PtNaTeO6 in P-31c, trigonal was studied in r2SCAN, where its electron occupation of the 2p subshell per oxygen atom equals 4.9 and its O 2p-band center vs. EF (occupied states) equals -3.11 eV.
Within r2SCAN, Al9Pt2Sr in I41/amd, tetragonal is found to have a Bader volume averaged over Sr sites of 18.5 Å3, a Bader volume averaged over Pt sites of 35.0 Å3 and a Bader volume averaged over Al sites of 13.2 Å3.
Within HSE06, LiNbO3-type ScFeO3 is found to have a calculated bandgap of 4.0 eV.
Within r2SCAN, Ru2NdB2 in Fddd, orthorhombic is found to have a shear modulus of 60.2 GPa, an elastic modulus (E) of 163 GPa, a lateral contraction ratio ν of 0.35, a mass per unit volume of 8.26 g cm⁻³, an inverse volume compressibility of 185 GPa and a universal anisotropic index of 0.70.
Within r2SCAN, V2ZrBaO8 in P-3m1, trigonal is found to have a conduction-band effective mass of 1.40 m₀.
Within r2SCAN+rVV10, BaTiO3(010) (Amm2) grown on GaN(110) (F-43m) is found to have a W_sep of 1.28 J/m^2, a shortest film–substrate distance of 1.92 Å and an interfacial dipole shift of -1.37 eV.
MnCrLaC2 in I-4m2, tetragonal was studied in r2SCAN, where its unscreened plasma frequency equals 2.94 eV, its Fermi velocity vF (rms) equals 3.48 ×10⁵ m/s, its ρλ equals 20.9 ×10⁻¹⁶ Ω m², its lowest plasma frequency ωp equals 1.64 eV, its ωp,max equals 3.41 eV and its ρ0λ along the best axis equals 15.8 ×10⁻¹⁶ Ω m².
La3Y2Co2 in C2/m was studied in r2SCAN, where its electron occupation of the 5d subshell per lanthanum atom equals 2.5, its La 5d-band center vs. EF (occupied states) equals -1.44 eV, its electron occupation of the 4f subshell per lanthanum atom equals 0.2, its La 4f-band center vs. EF (occupied states) equals -1.11 eV, its electron occupation of the 4d subshell per yttrium atom equals 1.9 and its Y 4d-band center vs. EF (occupied states) equals -1.24 eV.
Within r2SCAN, Ga5RhSc6 in Cmmm, orthorhombic is found to have a L* of 78, an a* of 0.00, a b* coordinate in CIELAB colour space of 4 and a metric chroma C*ab of 4.
Within r2SCAN+rVV10, Al2MgS4 in R-3m, rhombohedral is found to have a formation energy from the elements of -1.4 eV/atom.
BaMnPuO6 in P-31c was studied in r2SCAN+U, where its formation energy relative to the convex hull equals 78 meV atom⁻¹ and its mass per unit volume equals 6.30 g cm⁻³.
C4H16Cl6N2Pt in Immm (-2.4% uniaxial strain along [100]) was studied in r2SCAN+D3(BJ), where its longest Pt–X distance (X = first-shell neighbor) equals 2.340 Å and its mean lateral strain ε_lat equals 0.612 %.